Calculated properties

At the r²SCAN+rVV10 level, LiNbO3-type lithium metatantalate shows a unit cell volume (hexagonal axes) of 312.0 Å³ and a number of formula units Z of 6.
At the r2SCAN level, Zr2SiSb3 (P-4m2) shows a unit cell volume (Z = 1) of 133.1 Å³ and a volume per atom of 22.19 Å³.
At the HSE06 level, AlGa3Sc2N6 (C2/m) shows a unit cell volume of 235.8 Å³ and a number of formula units Z of 2.
According to r2SCAN, InCdMg6 (P-6m2) has a conventional cell volume of 174.4 Å³ and a number of formula units Z of 1.
According to PBEsol, Ir4CuZnGa2 (P4/mmm) has a cell volume V of 107.3 Å³ and a number of formula units Z of 1.
According to r2SCAN, LaWN3 (Ama2) has a unit cell volume (Z = 4) of 332.4 Å³ and a volume per atom of 16.62 Å³.
According to RPBE, MoNbN2 (Pmm2) has a unit cell volume (4 atoms) of 42.93 Å³ and a volume per atom of 10.73 Å³.
At the r2SCAN level, CuBSe2 (C2/m) shows a cell volume of 297.0 Å³ and a number of formula units Z of 4.
According to r2SCAN, Rh4Sc5Si10 (P4/mbm) has a unit cell volume of 616.0 Å³ and a number of atoms in the cell of 38.
At the r2SCAN level, AlGaNAs (P222_1) shows a unit-cell volume of 128.4 Å³ and a number of formula units Z of 2.
According to optB88-vdW, C15 Zn2Zr (Fd-3m) has a unit cell volume of 393.7 Å³, a number of formula units Z of 8 and a volume per atom of 16.40 Å³.
According to MACE-MPA-0 (machine-learned potential), ZnRuNi5Hf (Amm2) has a volume of the conventional unit cell of 204.4 Å³ and a number of atoms in the cell of 16.
At the PBEsol level, spinel zinc cobaltite shows a cell volume (Z = 8) of 520.8 Å³ and a volume per atom of 9.300 Å³.
According to PBEsol, AgBaAsS4 (I-4) (remark: doubtful: it relaxed to a cell whose proportions differ from the given one's by over 8%) has a cell volume (14 atoms) of 404.0 Å³.
At the r²SCAN+rVV10 level, Bi2MgCaK2 (Pccm) shows a unit-cell volume of 437.9 Å³ and a number of atoms in the cell of 12.
At the r2SCAN level, platinum(IV) selenide (PtSe2) (Pnnm) shows a unit cell volume (Z = 2) of 126.1 Å³.
According to r²SCAN+rVV10, Au2Tl2P2Se6 (C2/m) has a unit cell volume (Z = 2) of 624.7 Å³.
At the MACE-MPA-0 (machine-learned potential) level, ordered Sn0.5Ge0.2Si0.3 (Imm2) shows a cell volume V (20 atoms) of 557.8 Å³ and a volume per atom of 27.89 Å³.
According to HSE06, HgCu2Br2I2 (P1) has a volume of the unit cell (7 atoms) of 222.8 Å³.
At the PET-OMat-S (machine-learned potential) level, rock-salt cadmium(II) telluride shows a unit cell volume of 230.9 Å³ and a number of atoms in the cell of 8.
At the r2SCAN level, SnAlSr (P-6m2) shows a unit cell volume of 175.8 Å³, a number of atoms in the cell of 6 and a volume per atom of 29.30 Å³.
At the r2SCAN level, ordered Ta0.4375Nb0.5625 (Pm-3m) shows a unit cell volume (16 atoms) of 289.0 Å³ and a volume per atom of 18.06 Å³.
According to r2SCAN, IrLiNa2H6 (Fm-3m) has a volume of the unit cell of 376.0 Å³ and a number of atoms in the cell of 40.
At the LDA level, ordered RbSnP0.5Sb0.5 (P3m1) shows a unit cell volume (6 atoms) of 196.9 Å³ and a volume per atom of 32.82 Å³.
At the HSE06 level, WFe2ScN (P4/mmm) (remark: doubtful) shows a unit cell volume (Z = 1) of 67.03 Å³.
At the AM05 level, LaCaAsS (R3m) shows a volume of the unit cell (hexagonal axes) of 315.1 Å³ and a number of atoms in the cell of 12.
According to PBE+D3(BJ), B2 muriate of potash has a cell volume V (2 atoms) of 53.06 Å³ and a volume per atom of 26.53 Å³.
According to PBEsol, VMn2Zr (P4/mmm) has a unit cell volume of 53.86 Å³ and a number of atoms in the cell of 4.
At the SevenNet-0 (machine-learned potential) level, LiO2 (Pbca) shows a unit cell volume of 247.0 Å³ and a number of atoms in the cell of 24.
At the PBE level, germanium oxide (GeO2) (C222_1) shows a unit cell volume of 408.3 Å³ and a number of formula units Z of 8.
According to PBEsol, TaZrCN (P3m1) has a unit cell volume of 45.46 Å³ and a number of atoms in the cell of 4.
At the PET-OMat-S (machine-learned potential) level, CoZr2Ge (Pmc2_1) shows a cell volume V of 142.7 Å³ and a number of atoms in the cell of 8.